Simulation summary

crystal; space group; method; result
monoclinic Ag₂MoI₄O₁₄; C2/c; DFT (PBE); "unit cell volume 1324 Å³; number of atoms in the cell 84"
tetragonal Ta₄Nb₄Mo; I4/mmm; r2SCAN meta-GGA; "unit cell volume 318.8 Å³; number of atoms in the cell 18; volume per atom 17.71 Å³"
tetragonal GeSi₃; P4̄m2; GFN1-xTB (tight binding); unit cell volume (4 atoms) 90.20 Å³
monoclinic Ta₉Mo; C2/m; HSE06 hybrid DFT; "unit cell volume 355.9 Å³; number of formula units Z 2"
tetragonal SnV₄CGe₄; I4̄m2; r2SCAN meta-GGA; unit cell volume (20 atoms) 409.5 Å³
tetragonal CuZnS₂; P4̄m2; r2SCAN meta-GGA; "unit cell volume (4 atoms) 73.55 Å³; volume per atom 18.39 Å³"
TaIrSi2; Pmc21; DFT-LDA; "unit cell volume 113.1 Å³; number of formula units Z 2"
HgNiF6; R-3m; r²SCAN+U; "unit cell volume (hexagonal axes) 277.0 Å³; number of formula units Z 3"
Zr6Co2N; C2/m; r2SCAN meta-GGA; unit cell volume (Z = 2) 323.3 Å³
monoclinic Fe₃RhNi₈; C2/m; DFT (PBEsol); "unit cell volume 262.7 Å³; number of atoms in the cell 24"
tetragonal ScAlN₂; P4/mmm; DFT (PBEsol); "unit cell volume 39.71 Å³; number of formula units Z 1"
triclinic Sb₃As₅O₁₄; P1̄; SevenNet-l3i5+D3(BJ) (machine-learned potential); unit cell volume (22 atoms) 294.4 Å³
monoclinic TaPtSe₂Te₂; P2/m; PBE+D3(BJ); "unit cell volume 141.8 Å³; number of formula units Z 1"
orthorhombic MnFe₄; Fmmm; revTPSS; unit cell volume (20 atoms) 216.6 Å³
Ge2Se5; I4/mcm; r²SCAN+rVV10; "unit cell volume 702.0 Å³; number of atoms in the cell 28; volume per atom 25.07 Å³"
rhombohedral Cd₃Hg₂S₃Se₂; R3m; DFT (PBEsol); "unit cell volume (hexagonal axes) 793.3 Å³; number of atoms in the cell 30"